Within r²SCAN, the largely disordered CrMg/a-Al2O3 interface, with 2 O/nm² at the interface (remark: a learned potential made the glass; this method failed its lab check) is found to have an EWF of 3.196 eV. Within r²SCAN, the Co3Mg/a-HfSiO4 interface (remark: a learned potential made the glass; this method failed a lab check: effective work function on HfO₂) is found to have an EWF of 3.848 eV. Within r²SCAN, the CoMn/a-Al2O3 interface (remark: a learned potential made the glass; this method failed a lab check: effective work function on HfO₂) is found to have an EWF of 4.52 eV. Within r²SCAN, the Al3Hf/a-Al2O3 interface (remark: a learned potential made the glass; this method failed a lab check: effective work function on HfO₂) is found to have an EWF of 3.64 eV. the Tl3Fe/a-Al2O3 interface was studied in r²SCAN (remark: a learned potential made the glass; this method failed a lab check: effective work function on HfO₂), where its EWF equals 3.828 eV. the Ba3Pt/a-ZrO2 interface was studied in r²SCAN (remark: a learned potential made the glass; this method failed a lab check: effective work function on HfO₂), where its EWF equals 3.537 eV. the crystalline Ni3Ta/a-HfO2 interface, with 4.5 O/nm² at the interface was studied in r²SCAN (remark: a learned potential made the glass; this method failed its lab check), where its EWF equals 4.305 eV. Within r²SCAN, the BiW/a-HfO2 interface (remark: a learned potential made the glass; this method failed a lab check: effective work function on HfO₂) is found to have an EWF of 4.19 eV. Within r²SCAN, the Os3Hf/a-Al2O3 interface (remark: a learned potential made the glass; this method failed a lab check: effective work function on HfO₂) is found to have an EWF of 4.01 eV. Within r²SCAN, the crystalline NbTaN2/a-Al2O3 interface, with 4.5 O/nm² at the interface (remark: a learned potential made the glass; this method failed its lab check) is found to have an EWF of 5.093 eV. the La3Nb/a-HfO2 interface was studied in r²SCAN (remark: a learned potential made the glass; this method failed a lab check: effective work function on HfO₂), where its EWF equals 3.228 eV. Within r²SCAN, the Au3Fe/a-SiO2 interface (remark: a learned potential made the glass) is found to have an EWF of 4.88 eV, a work function of the separated electrode of 5.12 eV and a W_sep (unrelaxed) of 0.078 J/m2.